Simulation summary

| Formula | Space group | Method | Result |
|---|---|---|---|
| Zn2HgSeTe2 | Cm | HSE06 hybrid DFT | unit cell volume (Z = 2) 346.5 Å³ |
| Gd4Hf3O12 | R3 | r2SCAN meta-GGA | volume of the conventional unit cell (hexagonal axes, Z = 3) 757.0 Å³; volume per atom 13.28 Å³ |
| CoNi3 | Imm2 | r2SCAN meta-GGA | volume of the conventional unit cell (8 atoms) 84.56 Å³ |
| Y2O(TeO3)2 | P42/ncm | r2SCAN meta-GGA | cell volume (Z = 4) 626.1 Å³; volume per atom 14.23 Å³ |